DFT results

hexagonal AsBaCu (P-6m2) / r2SCAN and r2SCAN+rVV10 / static εr: 18.6
YPTeSe3 (P-1) / r2SCAN+rVV10 / layer exfoliation energy: 17.4 meV/Å² / energy per atom required to isolate a layer from the bulk: 67 meV/atom / monolayer E_vac − E_VBM: 5.65 eV / electron affinity (EA) of a single layer: 4.51 eV
cubic BiTa3 (Pm-3n) / r2SCAN+rVV10 / net magnetic moment μ: 0.00 μB/atom
Mn3Si gate on Al2O3 / r2SCAN with HSE06 band edges (remark: a learned potential made the glass; doubtful) / hole Schottky barrier: 4.185 eV
trigonal Al2C2Sr (P-3m1) / PET-MAD-S 1.6 (machine-learned potential) / atomic volume: 14.2 Å3/atom
tetragonal magnesium indium telluride (I-4) / r2SCAN+rVV10 / Pugh's ratio B/G: 1.92 / vl: 3.01 km s⁻¹ / transverse sound velocity: 1.67 km s⁻¹ / average sound velocity: 1.86 km s⁻¹ / Debye temperature θD: 169 K / κL,min: 0.33 W/(m·K)
tetragonal silica(3 1 0) surface (I-42d) / DFT (r2SCAN) / E_vac − E_VBM: 7.63 eV; vs observed: SiO2 (amorphous): surface ionisation energy 9.4 eV
SrCa2Ir (Pnma) / DFT (r2SCAN) / Sr 4d PDOS at EF (states/eV/Sr atom): 0.57 / Ca 3d PDOS at EF (states/eV/Ca atom): 0.34 / Ir 5d PDOS at EF (states/eV/Ir atom): 0.29